Q: What does r2SCAN+U+rVV10 give for Cs2CrCl4F2 (C2/m)?
A: The mass per unit volume is 3.40 g/cm³ and the E_compound − E_competing phases is 72 meV per atom.

Task: estimate the r2SCAN result for Ca2TiSiO6 (P21/c).
Answer: mass per unit volume 4.13 g/cm³, E_compound − E_competing phases 69 meV per atom and cohesive energy Ec 6.35 eV atom⁻¹

Task: estimate the PBE result for YRu2Si2 (I4/mmm).
Answer: ΔEf -0.90 eV atom⁻¹

Task: estimate the RPBE result for monoclinic ZnBe5O6 (Cm) (ε_biax = +2% in the (001) plane, all other strains zero).
Answer: computed direct band gap 4.078 eV

Q: What does r2SCAN give for tetragonal IrCeLiSi2 (P4/nmm)?
A: The largest atomic magnetic moment is 0.69 μB, the saturation magnetization is 0.00 T, the modulus of the electron spin polarization P(EF) is 0.0 % and the FM stabilisation energy against the most favourable competing order is -15 meV per magnetic atom.

Task: estimate the PBE result for low-temperature orthorhombic NiLa2O4.
Answer: ΔEf -2.60 eV atom⁻¹

Task: estimate the r2SCAN result for triclinic BiBF6 (P1).
Answer: computed Eg 5.84 eV

Q: What does r2SCAN give for tetragonal Ru2MgSb (I4/mmm)?
A: The mass per unit volume is 9.42 g/cm³, the E_compound − E_competing phases is 72 meV per atom, the cohesive energy Ec is 4.41 eV atom⁻¹ and the electronic DOS g(EF) is 0.42 per eV per atom.

Task: estimate the LAK result for FeSb (P63/mmc) (no spin).
Answer: mean density of states in a window of roughly ±0.4 eV centred on EF 0.940 states/eV per atom

Task: estimate the r2SCAN result for hexagonal Pt6EuNaB2 (P6/mmm) (remark: the magnetic order is undecided).
Answer: largest atomic magnetic moment 6.64 μB, saturation magnetization 0.00 T, modulus of the electron spin polarization P(EF) 0.0 % and FM stabilisation energy against the most favourable competing order -3 meV per magnetic atom

Q: What does r2SCAN give for hexagonal W3BiO9 (P6/mmm)?
A: The ΔEf is -2.06 eV atom⁻¹.

Q: What does r2SCAN+rVV10 give for monoclinic ScMn3RbTe5 (P21)?
A: The largest atomic magnetic moment is 4.39 μB, the saturation magnetization is 0.00 T and the FM stabilisation energy against the most favourable competing order is -110 meV per magnetic atom.